Computed values

r2SCAN+rVV10 run on SrLaAsTe (#160), T/K = 300 finished: lattice thermal conductivity along the a axis = 6.9 W m-1 K-1, lattice thermal conductivity along [010] = 6.9 W m-1 K-1, c-axis phonon thermal conductivity kph = 6.2 W m-1 K-1
DFT (r2SCAN) run on pyrite FeS2 (#205), T/K = 600 finished: lattice thermal conductivity κL = 20 W m-1 K-1, κL (isotopically pure) = 20 W m-1 K-1, lattice contribution to the thermal conductivity with 100 nm grains = 15 W m-1 K-1, thermal diffusivity α (lattice only) = 6.6 mm²/s, constant-volume heat capacity = 2.99 MJ/(m³ K), heat-capacity-weighted anharmonic linewidth-to-frequency ratio in percent = 0.50
r2SCAN+rVV10 run on BaAu2SiSe3S (#1), T/K = 600 finished: lattice thermal conductivity along the a axis = 0.82 W m-1 K-1, lattice thermal conductivity along [010] = 0.48 W m-1 K-1, c-axis phonon thermal conductivity kph = 0.51 W m-1 K-1
DFT (r2SCAN) run on calcium ferrite-type CaAl2O4 (Pnma), at 600 K finished: lattice thermal conductivity along the a axis = 5.3 W m-1 K-1, lattice thermal conductivity along [010] = 10 W m-1 K-1, c-axis phonon thermal conductivity kph = 4.9 W m-1 K-1
r2SCAN+U run on TlMnF4 (C2/c), at 300 K finished: lattice thermal conductivity κL = 0.86 W m-1 K-1, κL (isotopically pure) = 0.86 W m-1 K-1, lattice contribution to the thermal conductivity with 100 nm grains = 0.82 W m-1 K-1, thermal diffusivity α (lattice only) = 0.36 mm²/s, constant-volume heat capacity = 2.38 MJ/(m³ K), heat-capacity-weighted anharmonic linewidth-to-frequency ratio in percent = 7.7
r2SCAN+rVV10 run on HfGeS4 (#36), T/K = 300 finished: lattice thermal conductivity along the a axis = 24 W m-1 K-1, lattice thermal conductivity along [010] = 1.6 W m-1 K-1, c-axis phonon thermal conductivity kph = 5.3 W m-1 K-1
DFT (r2SCAN) run on YP5 (#11), T/K = 300 finished: lattice thermal conductivity κL = 9.2 W m-1 K-1, κL (isotopically pure) = 9.2 W m-1 K-1, lattice contribution to the thermal conductivity with 100 nm grains = 5.4 W m-1 K-1, thermal diffusivity α (lattice only) = 5.4 mm²/s, constant-volume heat capacity = 1.72 MJ/(m³ K), heat-capacity-weighted anharmonic linewidth-to-frequency ratio in percent = 0.82
DFT (r2SCAN) run on La2WN4 (Fddd), at 600 K finished: lattice thermal conductivity κL = 3.0 W m-1 K-1, κL (isotopically pure) = 3.0 W m-1 K-1, lattice contribution to the thermal conductivity with 100 nm grains = 2.4 W m-1 K-1, thermal diffusivity α (lattice only) = 1.3 mm²/s, constant-volume heat capacity = 2.25 MJ/(m³ K), heat-capacity-weighted anharmonic linewidth-to-frequency ratio in percent = 4.3